LuIr4Au (F-43m) was studied in mBEEF, where its volume of the unit cell (Z = 4) equals 388.7 Å³.
Within r²SCAN, Ca5Y2O7 (I4/mmm) is found to have a volume of the unit cell (Z = 2) of 385.0 Å³.
CsSrCuF6 (Imma) was studied in r²SCAN, where its volume of the unit cell equals 616.7 Å³, its number of atoms in the cell equals 36 and its volume per atom equals 17.13 Å³.
Within PBE+U, Ag2Mn3NbO8 (C2/m) is found to have a volume of the unit cell of 360.9 Å³ and a number of atoms in the cell of 28.
Within DFT-LDA, Fe2SSe (P4mm) (remark: doubtful) is found to have a volume of the unit cell of 65.11 Å³ and a number of formula units Z of 1.
Within GGA-PBEsol, Cs4Br3I (Cmmm) is found to have a volume of the unit cell of 781.2 Å³ and a number of formula units Z of 2.
Within vdW-DF-C09, Sc3Pd2GaSn3 (P-6) is found to have a volume of the unit cell of 178.6 Å³ and a number of atoms in the cell of 9.
Within SevenNet-l3i5 (machine-learned potential), ScGe2TaO6 (Fm-3m) is found to have a volume of the unit cell (40 atoms) of 517.9 Å³.
Within r²SCAN, MnPd4 (I4/m) is found to have a volume of the unit cell of 149.4 Å³ and a number of formula units Z of 2.
Y10ZnIn (I4/mmm) was studied in r²SCAN, where its volume of the unit cell (Z = 2) equals 737.4 Å³.
Within GGA-PBE, LuTa2B4 (Immm) is found to have a volume of the unit cell (Z = 2) of 155.5 Å³.
Within GGA-PBE, In2NAs (P3m1) is found to have a volume of the unit cell of 177.8 Å³ and a number of formula units Z of 2.
Within PET-OMat-S (machine-learned potential), Hf2TaNbSiGe (C2/c) is found to have a volume of the unit cell of 437.0 Å³, a number of atoms in the cell of 24 and a volume per atom of 18.21 Å³.
Within GGA-PBEsol, SiGe3O8 (C2) is found to have a volume of the unit cell of 353.2 Å³ and a number of formula units Z of 2.
Co3RuAg6Cu6 (Pm) was studied in PET-OMat-S (machine-learned potential), where its volume of the unit cell equals 226.1 Å³ and its number of atoms in the cell equals 16.
Within rev-vdW-DF2, ScCo4Zn (F-43m) is found to have a volume of the unit cell of 300.8 Å³ and a number of formula units Z of 4.
tetragonal SrHfO3 (I4/mcm) was studied in SevenNet-0 (machine-learned potential), where its volume of the unit cell equals 278.5 Å³ and its number of formula units Z equals 4.
Within GGA-PBEsol, VCoSi (P-62m) is found to have a volume of the unit cell of 105.2 Å³, a number of formula units Z of 3 and a volume per atom of 11.69 Å³.
rutile IrO2 was studied in SevenNet-0 (machine-learned potential), where its volume of the unit cell equals 65.97 Å³ and its number of formula units Z equals 2.
LiMg6MnO8 (P4/mmm) was studied in PET-OMat-S (machine-learned potential), where its volume of the unit cell equals 153.5 Å³ and its number of formula units Z equals 1.
Within GGA-PBEsol, Mo2AlN3 (R32) is found to have a volume of the unit cell (hexagonal axes) of 340.1 Å³ and a number of atoms in the cell of 36.
Within r²SCAN, Ni15CuZn4 (P4/mmm) is found to have a volume of the unit cell (20 atoms) of 219.0 Å³ and a volume per atom of 10.95 Å³.
Si2GeN4 (P2_1/m) was studied in PET-OMat-S (machine-learned potential), where its volume of the unit cell (14 atoms) equals 158.0 Å³.
Within r²SCAN, AuPd2 (P-3m1) is found to have a volume of the unit cell of 47.34 Å³, a number of formula units Z of 1 and a volume per atom of 15.78 Å³.